r2SCAN + SOC gives AuCaO₂ (C2/m) a spin-orbit-induced spin splitting in the valence band of 0.00 meV, a linear-in-k valence-band spin-splitting parameter of 0.00 eV Å, an energy separation of the spin-split conduction bands of 0.00 meV and a CB spin-splitting coefficient α of 0.00 eV Å.

r2SCAN + SOC gives VLiN₂ (I4̄2d) a spin-orbit-induced spin splitting in the valence band of 4 meV and an energy separation of the spin-split conduction bands of 0.00 meV.

r2SCAN + SOC gives Li6Ti2O7 (P-1) a spin-orbit-induced spin splitting in the valence band of 0.00 meV, a linear-in-k valence-band spin-splitting parameter of 0.00 eV Å, an energy separation of the spin-split conduction bands of 0.00 meV and a CB spin-splitting coefficient α of 0.00 eV Å.

r2SCAN + SOC predicts that K2ThRe2N6 (C2/m) has a spin-orbit-induced spin splitting in the valence band of 0.00 meV, a linear-in-k valence-band spin-splitting parameter of 0.00 eV Å, an energy separation of the spin-split conduction bands of 0.00 meV and a CB spin-splitting coefficient α of 0.00 eV Å.

r2SCAN + SOC gives MgCaCs₂P₂ (P4̄m2) a spin-orbit-induced spin splitting in the valence band of 2 meV and an energy separation of the spin-split conduction bands of 0.00 meV.

r2SCAN + SOC predicts that KRb₂H₃ (Immm) has a spin-orbit-induced spin splitting in the valence band of 0.00 meV, a linear-in-k valence-band spin-splitting parameter of 0.00 eV Å, an energy separation of the spin-split conduction bands of 0.00 meV and a CB spin-splitting coefficient α of 0.00 eV Å.

r2SCAN + SOC predicts that SiP2O7 (P21/c) has a spin-orbit-induced spin splitting in the valence band of 0.00 meV, a linear-in-k valence-band spin-splitting parameter of 0.00 eV Å, an energy separation of the spin-split conduction bands of 0.00 meV and a CB spin-splitting coefficient α of 0.00 eV Å.

r2SCAN + SOC predicts that ordered In₀.₅Al₀.₅F₃ (C2/m) has a spin-orbit-induced spin splitting in the valence band of 0.00 meV, a linear-in-k valence-band spin-splitting parameter of 0.00 eV Å, an energy separation of the spin-split conduction bands of 0.00 meV and a CB spin-splitting coefficient α of 0.00 eV Å.

r2SCAN + SOC gives LuGeTe₃ (P3̄1m) a spin-orbit-induced spin splitting in the valence band of 0.00 meV, a linear-in-k valence-band spin-splitting parameter of 0.00 eV Å, an energy separation of the spin-split conduction bands of 0.00 meV and a CB spin-splitting coefficient α of 0.00 eV Å.

r2SCAN + SOC predicts that ordered Cs₂Se₀.₅S₀.₅ (P4/mmm) has a spin-orbit-induced spin splitting in the valence band of 0.00 meV, a linear-in-k valence-band spin-splitting parameter of 0.00 eV Å, an energy separation of the spin-split conduction bands of 0.00 meV and a CB spin-splitting coefficient α of 0.00 eV Å.

r2SCAN + SOC gives KTlHgS2 (P2/c) a spin-orbit-induced spin splitting in the valence band of 0.00 meV, a linear-in-k valence-band spin-splitting parameter of 0.00 eV Å, an energy separation of the spin-split conduction bands of 0.00 meV and a CB spin-splitting coefficient α of 0.00 eV Å.

r2SCAN + SOC gives Tl2ZrW3O12 (C2) a spin-orbit-induced spin splitting in the valence band of 2 meV, an energy separation of the spin-split conduction bands of 120 meV and a CB spin-splitting coefficient α of 0.45 eV Å.